{"formula": "tetragonal MgF2(100)/rhombohedral AgScO2(01-12) heterojunction", "xc": "r2SCAN+rVV10 with HSE06 band edges", "valence band offset E_v(MgF2) − E_v(AgScO2) [eV]": -4.57, "conduction band offset E_c(MgF2) − E_c(AgScO2) [eV]": 1.54}
{"formula": "trigonal InSiTe3(0001) deposited on cubic SrO(100)", "xc": "r2SCAN+rVV10", "work of separation W_sep [J/m2]": 0.347, "smallest cross-interface atomic separation [Å]": 3.51, "interface dipole potential [eV]": 0.887}
{"formula": "K2ZrI4Br2", "sg": "I4/m, no. 87", "xc": "TM", "V/N [A^3/atom]": 38.0}
{"formula": "Ti3TaN", "sg": "Pm-3m, no. 221", "xc": "LDA", "D(E) averaged from about 0.2 eV below to about 0.2 eV above E_F [states/eV per atom]": 0.540}
{"formula": "Rb6VP4", "sg": "P63mc, no. 186", "xc": "r2SCAN+rVV10", "μ_0M_s [T]": 0.031, "spin polarization at E_F [%]": -100}
{"formula": "NaSr3TaO6", "sg": "R-3c, no. 167", "xc": "r2SCAN", "V/N [A^3/atom]": 14.6}
{"formula": "ordered Mg0.875Cd0.0625Zn0.0625O", "sg": "Pmmm, no. 47", "xc": "r2SCAN", "minimum Mg–O interatomic distance [Å]": 2.00, "minimum Zn–O interatomic distance [Å]": 2.00, "minimum Cd–O interatomic distance [Å]": 2.13}
{"formula": "FeCo6Al5", "sg": "Cmmm, no. 65", "xc": "r2SCAN", "percentage lattice strain Δa/a at 1% volume dilatation": 0.35, "percent change in lattice parameter b per 1% change in volume": 0.35, "percent c-axis strain at 1% volumetric strain": 0.29}
{"formula": "β-yttrium fluoride(111) slab", "xc": "r2SCAN", "surface energy γ [J/m2]": 0.79}
{"formula": "LaIrAs", "sg": "I41md, no. 109", "xc": "r2SCAN", "superconducting gap parameter Δ [meV]": 0.61, "relative width of the superconducting gap distribution [%]": 36, "London length λ_L [nm]": 86, "coherence length [nm]": 77, "electronic heat capacity coefficient renormalised by electron-phonon coupling [mJ/(K² mol of formula units)]": 6.2, "N(E_F) for both spins [per eV per atom]": 0.49}
{"formula": "Fe4Co3Mn", "sg": "I4/mmm, no. 139", "xc": "PBEsol+DMFT", "long-time d-shell moment in the paramagnet (maximum over sites) [μ_B]": 2.047, "largest instantaneous d-shell magnetic moment [μ_B]": 2.715}
{"formula": "C18H13N5", "sg": "P-1, no. 2", "xc": "r2SCAN+rVV10", "distance to the convex hull [meV per atom]": 294, "cohesive energy (E_coh) [eV atom⁻¹]": 5.25, "density [g/cc]": 1.39}
{"formula": "TiNbV4", "sg": "F-43m", "xc": "r2SCAN", "bulk modulus K [GPa]": 168}
{"formula": "La2Pt4Al3", "sg": "Cmce, no. 64", "xc": "r2SCAN", "V_zz(La) [×10²¹ V/m²]": 3.95, "modulus of the lanthanum nuclear quadrupole coupling e²Qq/h [MHz]": 19.7, "highest NQR transition frequency for La [MHz]": 4.16}
{"formula": "Ni3Sb", "sg": "P63/mmc", "xc": "r2SCAN", "density [g/cc]": 9.832, "mean nearest-neighbour distance [Å]": 2.567, "lattice parameter a [Å]": 5.236, "lattice constant c [Å]": 4.237, "average bond length from Sb to its 12 closest atoms [Å]": 2.622}
{"formula": "InGaP2(110)/La interface", "xc": "r2SCAN with HSE06 band edges", "remark": "this method failed a lab check: a barrier's change between two contacts on one III–V crystal; this method failed a lab check: a barrier's change between two nitrides or other such compounds on Si or Ge", "electron Schottky barrier [eV]": 0.779, "hole Schottky barrier [eV]": 0.955}